Calculated properties

At the r2SCAN meta-GGA level, In4S2Te3Se [P1] (+1% biaxial strain in the (010) plane) (remark: without LO-TO splitting) shows a top zone-centre optical mode of 336 cm^-1.